GaAs(110) contacted by Cu by r2SCAN → interface energy 1.10 J/m²
monoclinic Ag2CeK2Se4 (space group C2/m) by r2SCAN+rVV10 → electron density of states mass 27 m_e, effective density of conduction states at 300 K 3.4e+21 per cm³, distance to the next conduction band 0.00 eV, hole mass 1.2 m_e, hole density of states mass 2.6 m_e, effective density of valence states at 300 K 1.1e+20 per cm³
La2Rh3IrGe4 (space group P-4m2) by r2SCAN → electrons per atom (filled shells, Ir 5d) 8.0, band centre from the Fermi level (filled shells, Ir 5d) -3.06 eV, electrons per atom (filled shells, Ge 4s) 1.4, band centre from the Fermi level (filled shells, Ge 4s) -9.17 eV, electrons per atom (filled shells, Ge 4p) 2.7, band centre from the Fermi level (filled shells, Ge 4p) -3.54 eV
Fe(110)/Ru-terminated caesium chloride-structured RuSi(111) by r2SCAN+rVV10 → work of separation 3.98 J/m², work of adhesion (at most twice the metal's surface energy) 3.98 J/m², contact angle 66 degrees, spacing 1.95 Å
triclinic C14H14CuN8O12 (space group P-1) by r2SCAN+rVV10 → site moments (Cu) 0.72 μB
LaVN3 (space group C2/m), (100) surface by r2SCAN (remark: may be polar) → surface energy 0.55 J/m²
FeGaF5 (space group C2/m) by r2SCAN+U → bulk modulus 52 GPa
monoclinic In15Cd8AgBr32 (space group Cm) by HSEsol → net magnetic moment 0.00 μB per atom
tetragonal BPSe4 (space group I-4) by r2SCAN → static dielectric constant 8.5
monoclinic Ga3LaO3 (space group P21) by r2SCAN → net magnetic moment 0.00 μB per atom
monoclinic Pt2Ni3Mn2 (space group C2/m) by r2SCAN → net magnetic moment 0.00 μB per atom
rhombohedral HfCaSb2 (space group R-3m) by r2SCAN+rVV10 → nearest neighbours (Hf–Sb) 2.92 Å, nearest neighbours (Ca–Sb) 3.13 Å
monoclinic GaIn2LiI4 (space group P2/m) by r2SCAN+rVV10 → hole mass (along b) 0.20 m_e, hole mass (along [10−1]) 0.26 m_e, hole mass (along [101]) 0.30 m_e
orthorhombic Al2GaInN4 (space group Pmm2) by HSE06 → calculated smallest direct gap 2.983 eV
orthorhombic NbNd3O7 (space group Pnma) by r2SCAN shifted to the HSE06 gap → refractive index at long wavelengths 2.07, electronic permittivity 4.28, refractive index at 589 nm 2.12, birefringence at long wavelengths 0.058, birefringence at 589 nm 0.065, Abbe number 32
hexagonal TlZnNd (space group P63/mmc) by r2SCAN → absorption of a small sphere in water (400 to 700 nm) 16 μm²/μm³, absorption of a small sphere in water (700 to 1350 nm) 5.7 μm²/μm³